C15H20Cl2SiZr [No. 2] by r2SCAN+SOC → SOC-induced valence-band spin splitting 0.00 meV, valence-band spin-splitting coefficient α 0.00 eV Å, CB spin splitting 0.00 meV, spin-splitting strength α in the conduction band 0.00 eV Å
PtSnS [No. 29] by r2SCAN+SOC → SOC-induced valence-band spin splitting 62 meV, CB spin splitting 63 meV
Bi2InO4Br [No. 123] by r2SCAN+SOC → SOC-induced valence-band spin splitting 0.00 meV, valence-band spin-splitting coefficient α 0.00 eV Å, CB spin splitting 0.00 meV, spin-splitting strength α in the conduction band 0.00 eV Å
Hg2SiTe4 [No. 121] by r2SCAN+SOC → SOC-induced valence-band spin splitting 0.00 meV, valence-band spin-splitting coefficient α 0.07 eV Å, CB spin splitting 0.00 meV, spin-splitting strength α in the conduction band 0.10 eV Å
C20H17NO2 [No. 1] by r2SCAN+SOC → SOC-induced valence-band spin splitting 0.00 meV, CB spin splitting 0.00 meV
Ag2PtBr8 [No. 12] by r2SCAN+SOC → SOC-induced valence-band spin splitting 0.00 meV, valence-band spin-splitting coefficient α 0.00 eV Å, CB spin splitting 0.00 meV, spin-splitting strength α in the conduction band 0.00 eV Å
Sr2CuAgP2 [P-6m2] by r2SCAN+SOC → SOC-induced valence-band spin splitting 0.00 meV, CB spin splitting 7 meV
Rb3Al2As3 [No. 11] by r2SCAN+SOC → SOC-induced valence-band spin splitting 0.00 meV, valence-band spin-splitting coefficient α 0.00 eV Å, CB spin splitting 0.00 meV, spin-splitting strength α in the conduction band 0.00 eV Å
Sn2O3 [C2/m] by r2SCAN+SOC → SOC-induced valence-band spin splitting 0.00 meV, valence-band spin-splitting coefficient α 0.00 eV Å, CB spin splitting 0.00 meV, spin-splitting strength α in the conduction band 0.00 eV Å
Sc2(SeO3)3·3H2O [No. 161] by r2SCAN+SOC → SOC-induced valence-band spin splitting 0.00 meV, CB spin splitting 0.00 meV
Na2Li3AuO4 [C2/m] by r2SCAN+SOC → SOC-induced valence-band spin splitting 0.00 meV, valence-band spin-splitting coefficient α 0.00 eV Å, CB spin splitting 0.00 meV, spin-splitting strength α in the conduction band 0.00 eV Å
KLiHfO3 [Cmcm] by r2SCAN+SOC → SOC-induced valence-band spin splitting 0.00 meV, valence-band spin-splitting coefficient α 0.00 eV Å, CB spin splitting 0.00 meV, spin-splitting strength α in the conduction band 0.00 eV Å
Y3ONS2 [No. 12] by r2SCAN+SOC → SOC-induced valence-band spin splitting 0.00 meV, valence-band spin-splitting coefficient α 0.00 eV Å, CB spin splitting 0.00 meV, spin-splitting strength α in the conduction band 0.00 eV Å
Ag2Al2GeO6 [No. 12] by r2SCAN+SOC → SOC-induced valence-band spin splitting 0.00 meV, valence-band spin-splitting coefficient α 0.00 eV Å, CB spin splitting 0.00 meV, spin-splitting strength α in the conduction band 0.00 eV Å
PaCl4F [No. 87] by r2SCAN+SOC → SOC-induced valence-band spin splitting 0.00 meV, valence-band spin-splitting coefficient α 0.00 eV Å, CB spin splitting 0.00 meV, spin-splitting strength α in the conduction band 0.00 eV Å
Ca(OH)I·4H2O [No. 2] by r2SCAN+SOC → SOC-induced valence-band spin splitting 0.00 meV, valence-band spin-splitting coefficient α 0.00 eV Å, CB spin splitting 0.00 meV, spin-splitting strength α in the conduction band 0.00 eV Å
Li7Sr2CuN4 [Imm2] by r2SCAN+SOC → SOC-induced valence-band spin splitting 1 meV, CB spin splitting 6 meV, spin-splitting strength α in the conduction band 0.08 eV Å
SrInSnH [No. 156] by r2SCAN+SOC → SOC-induced valence-band spin splitting 0.00 meV, CB spin splitting 15 meV
BiWSbO6 [No. 5] by r2SCAN+SOC → SOC-induced valence-band spin splitting 6 meV, CB spin splitting 280 meV
C12H8Cl5NO [P-1] by r2SCAN+SOC → SOC-induced valence-band spin splitting 0.00 meV, valence-band spin-splitting coefficient α 0.00 eV Å, CB spin splitting 0.00 meV, spin-splitting strength α in the conduction band 0.00 eV Å
Li4YSbO6 [No. 5] by r2SCAN+SOC → SOC-induced valence-band spin splitting 0.00 meV, CB spin splitting 0.00 meV
ZnN2F2 [No. 164] by r2SCAN+SOC → SOC-induced valence-band spin splitting 0.00 meV, valence-band spin-splitting coefficient α 0.00 eV Å, CB spin splitting 0.00 meV, spin-splitting strength α in the conduction band 0.00 eV Å
K2C5O9N8 [P-1] by r2SCAN+SOC → SOC-induced valence-band spin splitting 0.00 meV, valence-band spin-splitting coefficient α 0.00 eV Å, CB spin splitting 0.00 meV, spin-splitting strength α in the conduction band 0.00 eV Å
Y2CSe [No. 160] by r2SCAN+SOC → SOC-induced valence-band spin splitting 0.00 meV, CB spin splitting 0.00 meV, spin-splitting strength α in the conduction band 0.08 eV Å